Computed values

Task: estimate the DFT (r2SCAN) result for Zr<sub>2</sub>NbB<sub>6</sub> (R-3m) (remark: doubtful: it includes the strain energy of another functional's geometry).
Answer: energy of mixing from ZrB2 and NbB2 in the P6/mmm structure -2.180 meV/atom